cubic SnPdZr (F4̄3m) was studied in r2SCAN+rVV10, where its density equals 8.26 g/cm³, its energy above competing phases equals -142 meV/atom and its cohesive energy equals 5.50 eV/atom. When it is measured, the density is 8.32 g/cm³ (AgAsMg type, powder, X-ray density).
tetragonal In₂MgF₄ (I4/mmm) was studied in r²SCAN, where its density equals 4.74 g/cm³, its energy above competing phases equals 115 meV/atom and its cohesive energy equals 4.03 eV/atom.
Within r²SCAN, cubic BeMn₂Ti (Fm3̄m) is found to have a density of 5.66 g/cm³, a cohesive energy of 3.78 eV/atom and a states at Fermi level of 0.58 per eV per atom.
Within r²SCAN, cubic TcCuBa₂O₆ (Fm3̄m) is found to have a density of 6.67 g/cm³, a cohesive energy of 5.22 eV/atom and a states at Fermi level of 0.63 per eV per atom.
hexagonal Lu₃CsF₁₀ (P6̄m2) was studied in r²SCAN, where its density equals 5.94 g/cm³, its energy above competing phases equals 29 meV/atom and its cohesive energy equals 5.80 eV/atom.
Within r²SCAN, t-hafnium(IV) oxide is found to have a density of 10.50 g/cm³, an energy above competing phases of 48 meV/atom and a cohesive energy of 7.77 eV/atom. In the lab, HfO2 (phase not stated) shows a density of 10.2 g/cm³ and a cohesive energy of 7.815 eV per atom (heats of formation).
Within r2SCAN+rVV10, Th2SbTe4 (P42/nmc) is found to have a density of 8.51 g/cm³, an energy above competing phases of 173 meV/atom, a cohesive energy of 4.72 eV/atom and a states at Fermi level of 0.52 per eV per atom.
Within r2SCAN+U, orthorhombic Cr₂O₃ (chromium sesquioxide) (Fddd) is found to have a density of 4.87 g/cm³ and an energy above competing phases of 83 meV/atom. As measured, Cr2O3 (corundum, R-3c) has a density of 5.21 g/cm³.
rhombohedral TlCs₂H₂ (R3̄m) was studied in r²SCAN, where its density equals 4.37 g/cm³, its energy above competing phases equals 19 meV/atom, its cohesive energy equals 1.82 eV/atom and its states at Fermi level equals 0.04 per eV per atom.
rhombohedral Cr₂MnNiO₆ (R3) was studied in r2SCAN+U, where its density equals 5.42 g/cm³ and its energy above competing phases equals 18 meV/atom.
Within r2SCAN+rVV10, monoclinic In₂Pd₃MgLi₂ (Pm) is found to have a density of 7.48 g/cm³, an energy above competing phases of 66 meV/atom, a cohesive energy of 3.49 eV/atom and a states at Fermi level of 0.31 per eV per atom.
rhombohedral RbCsO (R3m) was studied in r2SCAN+rVV10, where its density equals 4.41 g/cm³, its energy above competing phases equals 25 meV/atom and its cohesive energy equals 2.62 eV/atom.
Within GGA-PBEsol, zinc-blende ZnS (F4̄3m) ((001) plane strained biaxially by +2%) is found to have a density of 4.164 g/cm³, a mean distance to the nearest neighbour of 2.329 Å, a shortest distance from S to its first shell of neighbours of 2.329 Å and a longest distance from S to its first shell of neighbours of 2.329 Å. Experiment gives unstrained ZnS (F-43m) a density of 4080 kg/m³ (polycrystal, standard CVD).
Within r2SCAN+rVV10, AgAuSe (Fddd) is found to have a density of 9.45 g/cm³, an energy above competing phases of 66 meV/atom and a cohesive energy of 3.27 eV/atom.
LiGaTiS4 (I-4) was studied in r²SCAN, where its density equals 2.64 g/cm³, its energy above competing phases equals 125 meV/atom and its cohesive energy equals 4.19 eV/atom.
Within r²SCAN, orthorhombic BaUO₄ (barium monouranate) (Pbcm) is found to have a density of 7.49 g/cm³, an energy above competing phases of -70 meV/atom and a cohesive energy of 6.59 eV/atom. When it is measured, the density is 7.56 g/cm³ (orthorhombic, 298 K).